Calculated properties

[DFT-r2SCAN] Ti5ZnGa2 (I4/mmm): volume of the conventional unit cell = 253.0 Å³, number of atoms in the cell = 16
[B3LYP] c-Zr3N4: volume of the conventional unit cell (28 atoms) = 320.9 Å³
[optPBE-vdW] RbLiCdTe2 (I-4m2): volume of the conventional unit cell (Z = 2) = 332.2 Å³
[DFT-r2SCAN] CaCu5-type LaCo5 (P6/mmm): volume of the conventional unit cell = 87.84 Å³, number of formula units Z = 1, volume per atom = 14.64 Å³
[DFT-r2SCAN] Ag3BO3-II: volume of the conventional unit cell (hexagonal axes) = 604.0 Å³, number of atoms in the cell = 42
[DFT-r2SCAN] NbPO5 (C2/c): volume of the conventional unit cell = 661.4 Å³, number of atoms in the cell = 56
[DFT-PBE] AcIr2B2 (P6222): volume of the conventional unit cell = 241.2 Å³, number of atoms in the cell = 15
[r²SCAN+rVV10] Mg5Sn3P6Te2 (I-43m): volume of the conventional unit cell (Z = 4) = 1701 Å³
[DFT-HSE06] Sc4CoNi3Ga8 (Cm): volume of the conventional unit cell = 492.8 Å³, number of atoms in the cell = 32, volume per atom = 15.40 Å³
[r²SCAN+D4] SBr3 (Pm-3m): volume of the conventional unit cell = 129.3 Å³, number of formula units Z = 1, volume per atom = 32.32 Å³
[HSEsol] PdB (P4/nmm): volume of the conventional unit cell (4 atoms) = 43.09 Å³
[rev-vdW-DF2] PrNdTe (I4/mmm): volume of the conventional unit cell (12 atoms) = 360.2 Å³